{"formula": "trigonal VMnAsP", "sg": "P3m1, #156", "xc": "rSCAN", "remark": "doubtful; another spin order may be lower", "magnetic moment per formula unit [μB]": 1.92}
{"formula": "Sc5Pt3C", "sg": "P63/mcm", "xc": "r2SCAN meta-GGA", "magnetic moment per formula unit [μB]": 0.00}